crystal; space group; case; method; remark; result
AgZnAlF6; P-31c; holes; r2SCAN + SOC; The holes are so heavy that they may hop rather than move in bands, which the calculation assumes; "Seebeck coefficient at 900 K (doping 1e+18 per cm³) 874 μV/K; Seebeck coefficient at 900 K (doping 1e+19 per cm³) 675 μV/K; Seebeck coefficient at 900 K (doping 1e+20 per cm³) 476 μV/K; Seebeck coefficient at 900 K (doping 1e+21 per cm³) 276 μV/K"
CaSn4Te5; I4/mmm; conduction electrons; r2SCAN + SOC; The undoped crystal's own electrons and holes change the coefficient by 10 μV/K or more up to 10¹⁹ per cm³ at 600 K and up to 10²⁰ at 900 K, and the second set's often at heavier doping and lower temperature too. Those values, of which some even have their sign reversed, hang on the gap, and on giving electrons and holes the same relaxation time. r2SCAN usually makes a gap too narrow. HSE06 gives these bands a gap of 0.32 eV; "Seebeck coefficient at 900 K (doping 1e+18 per cm³) 73 μV/K; Seebeck coefficient at 900 K (doping 1e+19 per cm³) -36 μV/K; Seebeck coefficient at 900 K (doping 1e+20 per cm³) -230 μV/K; Seebeck coefficient at 900 K (doping 1e+21 per cm³) -141 μV/K"
cubic inverse perovskite Ca3GeO; -; p-type transport; r2SCAN + SOC; The undoped crystal's own electrons and holes change the coefficient by 10 μV/K or more up to 10¹⁹ per cm³ at 600 K and up to 10¹⁹ at 900 K, and the second set's often at heavier doping and lower temperature too. Those values hang on the gap, and on giving electrons and holes the same relaxation time. r2SCAN usually makes a gap too narrow. HSE06 gives these bands a gap of 0.44 eV; "Seebeck coefficient at 900 K (doping 1e+18 per cm³) 51 μV/K; Seebeck coefficient at 900 K (doping 1e+19 per cm³) 159 μV/K; Seebeck coefficient at 900 K (doping 1e+20 per cm³) 154 μV/K"
MgBe2Te3; Cc; p-type transport; r2SCAN + SOC; -; "Seebeck coefficient at 900 K (doping 1e+18 per cm³) 634 μV/K; Seebeck coefficient at 900 K (doping 1e+19 per cm³) 436 μV/K; Seebeck coefficient at 900 K (doping 1e+20 per cm³) 246 μV/K; Seebeck coefficient at 900 K (doping 1e+21 per cm³) 93 μV/K"
SnNb2O6; R3; electrons; HSE06 + SOC; The electrons are so heavy that they may hop rather than move in bands, which the calculation assumes; "Seebeck coefficient at 900 K (doping 1e+18 per cm³) -783 μV/K; Seebeck coefficient at 900 K (doping 1e+19 per cm³) -584 μV/K; Seebeck coefficient at 900 K (doping 1e+20 per cm³) -386 μV/K; Seebeck coefficient at 900 K (doping 1e+21 per cm³) -185 μV/K"
Zn4OF6; P42/nmc; conduction electrons; r2SCAN + SOC; -; "Seebeck coefficient at 900 K (doping 1e+18 per cm³) -519 μV/K; Seebeck coefficient at 900 K (doping 1e+19 per cm³) -323 μV/K; Seebeck coefficient at 900 K (doping 1e+20 per cm³) -144 μV/K"
MgCdO2; Cm; conduction electrons; r2SCAN + SOC; -; "Seebeck coefficient at 900 K (doping 1e+18 per cm³) -473 μV/K; Seebeck coefficient at 900 K (doping 1e+19 per cm³) -279 μV/K; Seebeck coefficient at 900 K (doping 1e+20 per cm³) -114 μV/K"
vacancy-ordered layered perovskite Cs3Bi2Br9; -; conduction electrons; r2SCAN + SOC; -; "Seebeck coefficient at 900 K (doping 1e+18 per cm³) -616 μV/K; Seebeck coefficient at 900 K (doping 1e+19 per cm³) -418 μV/K; Seebeck coefficient at 900 K (doping 1e+20 per cm³) -226 μV/K; Seebeck coefficient at 900 K (doping 1e+21 per cm³) -52 μV/K"
NaPb2IO6; P21/c; conduction electrons; HSE06 + SOC; -; "Seebeck coefficient at 900 K (doping 1e+18 per cm³) -654 μV/K; Seebeck coefficient at 900 K (doping 1e+19 per cm³) -456 μV/K; Seebeck coefficient at 900 K (doping 1e+20 per cm³) -266 μV/K; Seebeck coefficient at 900 K (doping 1e+21 per cm³) -118 μV/K"
Cd3BeTe4; I-42m; p-type transport; HSE06 + SOC; -; "Seebeck coefficient at 900 K (doping 1e+18 per cm³) 621 μV/K; Seebeck coefficient at 900 K (doping 1e+19 per cm³) 424 μV/K; Seebeck coefficient at 900 K (doping 1e+20 per cm³) 234 μV/K; Seebeck coefficient at 900 K (doping 1e+21 per cm³) 88 μV/K"
Mg2Si2AsP3; C2; electrons; r2SCAN + SOC; -; "Seebeck coefficient at 900 K (doping 1e+18 per cm³) -529 μV/K; Seebeck coefficient at 900 K (doping 1e+19 per cm³) -335 μV/K; Seebeck coefficient at 900 K (doping 1e+20 per cm³) -173 μV/K"
Sr2CaMgSe4; P2/m; conduction electrons; r2SCAN + SOC; -; "Seebeck coefficient at 900 K (doping 1e+18 per cm³) -636 μV/K; Seebeck coefficient at 900 K (doping 1e+19 per cm³) -438 μV/K; Seebeck coefficient at 900 K (doping 1e+20 per cm³) -247 μV/K; Seebeck coefficient at 900 K (doping 1e+21 per cm³) -95 μV/K"
Ca3In2As4; Pnnm; p-type transport; HSE06 + SOC; -; "Seebeck coefficient at 900 K (doping 1e+18 per cm³) 499 μV/K; Seebeck coefficient at 900 K (doping 1e+19 per cm³) 331 μV/K; Seebeck coefficient at 900 K (doping 1e+20 per cm³) 168 μV/K; Seebeck coefficient at 900 K (doping 1e+21 per cm³) 76 μV/K"
NaSCN·2H2O; C2/c; p-type transport; HSE06 + SOC; -; "Seebeck coefficient at 900 K (doping 1e+18 per cm³) 766 μV/K; Seebeck coefficient at 900 K (doping 1e+19 per cm³) 568 μV/K; Seebeck coefficient at 900 K (doping 1e+20 per cm³) 370 μV/K; Seebeck coefficient at 900 K (doping 1e+21 per cm³) 174 μV/K"
SrMoO4; Cmcm; p-type transport; HSE06 + SOC; -; "Seebeck coefficient at 900 K (doping 1e+18 per cm³) 863 μV/K; Seebeck coefficient at 900 K (doping 1e+19 per cm³) 665 μV/K; Seebeck coefficient at 900 K (doping 1e+20 per cm³) 467 μV/K; Seebeck coefficient at 900 K (doping 1e+21 per cm³) 272 μV/K"
SrV2O6; C222; conduction electrons; HSE06 + SOC; -; "Seebeck coefficient at 900 K (doping 1e+18 per cm³) -789 μV/K; Seebeck coefficient at 900 K (doping 1e+19 per cm³) -590 μV/K; Seebeck coefficient at 900 K (doping 1e+20 per cm³) -392 μV/K; Seebeck coefficient at 900 K (doping 1e+21 per cm³) -193 μV/K"
BaSn2O3; C2/c; p-type transport; r2SCAN + SOC; -; "Seebeck coefficient at 900 K (doping 1e+18 per cm³) 666 μV/K; Seebeck coefficient at 900 K (doping 1e+19 per cm³) 473 μV/K; Seebeck coefficient at 900 K (doping 1e+20 per cm³) 276 μV/K; Seebeck coefficient at 900 K (doping 1e+21 per cm³) 99 μV/K"
Ba2AlH7; C2/c; p-type transport; HSE06 + SOC; -; "Seebeck coefficient at 900 K (doping 1e+18 per cm³) 758 μV/K; Seebeck coefficient at 900 K (doping 1e+19 per cm³) 559 μV/K; Seebeck coefficient at 900 K (doping 1e+20 per cm³) 361 μV/K; Seebeck coefficient at 900 K (doping 1e+21 per cm³) 164 μV/K"
La3RhO6; R-3; p-type transport; HSE06 + SOC; The holes are so heavy that they may hop rather than move in bands, which the calculation assumes; "Seebeck coefficient at 900 K (doping 1e+18 per cm³) 810 μV/K; Seebeck coefficient at 900 K (doping 1e+19 per cm³) 612 μV/K; Seebeck coefficient at 900 K (doping 1e+20 per cm³) 414 μV/K; Seebeck coefficient at 900 K (doping 1e+21 per cm³) 217 μV/K"
C6H4CuN5; P-1; holes; r2SCAN + SOC; The holes are so heavy that they may hop rather than move in bands, which the calculation assumes; "Seebeck coefficient at 900 K (doping 1e+18 per cm³) 801 μV/K; Seebeck coefficient at 900 K (doping 1e+19 per cm³) 604 μV/K; Seebeck coefficient at 900 K (doping 1e+20 per cm³) 405 μV/K; Seebeck coefficient at 900 K (doping 1e+21 per cm³) 204 μV/K"
CaBiO3; P21/c; holes; HSE06 + SOC; -; "Seebeck coefficient at 900 K (doping 1e+18 per cm³) 725 μV/K; Seebeck coefficient at 900 K (doping 1e+19 per cm³) 528 μV/K; Seebeck coefficient at 900 K (doping 1e+20 per cm³) 330 μV/K; Seebeck coefficient at 900 K (doping 1e+21 per cm³) 139 μV/K"
Ba2Cu2HfSe5; C2/m; conduction electrons; HSE06 + SOC; -; "Seebeck coefficient at 900 K (doping 1e+19 per cm³) -393 μV/K; Seebeck coefficient at 900 K (doping 1e+20 per cm³) -216 μV/K; Seebeck coefficient at 900 K (doping 1e+21 per cm³) -53 μV/K"
HgC12N6H8Br2; P-1; p-type transport; HSE06 + SOC; -; "Seebeck coefficient at 900 K (doping 1e+18 per cm³) 731 μV/K; Seebeck coefficient at 900 K (doping 1e+19 per cm³) 532 μV/K; Seebeck coefficient at 900 K (doping 1e+20 per cm³) 334 μV/K; Seebeck coefficient at 900 K (doping 1e+21 per cm³) 135 μV/K"
ZnGa2GeN4; I-42m; conduction electrons; r2SCAN + SOC; -; "Seebeck coefficient at 900 K (doping 1e+18 per cm³) -423 μV/K; Seebeck coefficient at 900 K (doping 1e+19 per cm³) -232 μV/K; Seebeck coefficient at 900 K (doping 1e+20 per cm³) -85 μV/K"
AgAlP2S6; C2; conduction electrons; HSE06 + SOC; -; "Seebeck coefficient at 900 K (doping 1e+18 per cm³) -569 μV/K; Seebeck coefficient at 900 K (doping 1e+19 per cm³) -374 μV/K; Seebeck coefficient at 900 K (doping 1e+20 per cm³) -205 μV/K; Seebeck coefficient at 900 K (doping 1e+21 per cm³) -126 μV/K"
Na2CaP2O7; P-1; conduction electrons; r2SCAN + SOC; -; "Seebeck coefficient at 900 K (doping 1e+18 per cm³) -556 μV/K; Seebeck coefficient at 900 K (doping 1e+19 per cm³) -359 μV/K; Seebeck coefficient at 900 K (doping 1e+20 per cm³) -173 μV/K"
Cs2Al2O(PO4)2; P-1; conduction electrons; HSE06 + SOC; -; "Seebeck coefficient at 900 K (doping 1e+18 per cm³) -536 μV/K; Seebeck coefficient at 900 K (doping 1e+19 per cm³) -339 μV/K; Seebeck coefficient at 900 K (doping 1e+20 per cm³) -157 μV/K"
AgGa5Se4S4; P-42m; p-type transport; HSE06 + SOC; -; "Seebeck coefficient at 900 K (doping 1e+18 per cm³) 716 μV/K; Seebeck coefficient at 900 K (doping 1e+19 per cm³) 518 μV/K; Seebeck coefficient at 900 K (doping 1e+20 per cm³) 320 μV/K; Seebeck coefficient at 900 K (doping 1e+21 per cm³) 128 μV/K"
BaPd(SO4)2; C2/m; p-type transport; HSE06 + SOC; The holes are so heavy that they may hop rather than move in bands, which the calculation assumes; "Seebeck coefficient at 900 K (doping 1e+18 per cm³) 798 μV/K; Seebeck coefficient at 900 K (doping 1e+19 per cm³) 599 μV/K; Seebeck coefficient at 900 K (doping 1e+20 per cm³) 400 μV/K; Seebeck coefficient at 900 K (doping 1e+21 per cm³) 196 μV/K"
BaCaZnSb2; Cmc21; conduction electrons; HSE06 + SOC; -; "Seebeck coefficient at 900 K (doping 1e+18 per cm³) -92 μV/K; Seebeck coefficient at 900 K (doping 1e+19 per cm³) -254 μV/K; Seebeck coefficient at 900 K (doping 1e+20 per cm³) -145 μV/K"
NaI; Fm-3m; p-type transport; r2SCAN + SOC; -; "Seebeck coefficient at 900 K (doping 1e+18 per cm³) 767 μV/K; Seebeck coefficient at 900 K (doping 1e+19 per cm³) 569 μV/K; Seebeck coefficient at 900 K (doping 1e+20 per cm³) 372 μV/K; Seebeck coefficient at 900 K (doping 1e+21 per cm³) 188 μV/K"
Rb2ZrF6; P-3m1; conduction electrons; r2SCAN + SOC; The electrons are so heavy that they may hop rather than move in bands, which the calculation assumes; "Seebeck coefficient at 900 K (doping 1e+18 per cm³) -853 μV/K; Seebeck coefficient at 900 K (doping 1e+19 per cm³) -655 μV/K; Seebeck coefficient at 900 K (doping 1e+20 per cm³) -456 μV/K; Seebeck coefficient at 900 K (doping 1e+21 per cm³) -258 μV/K"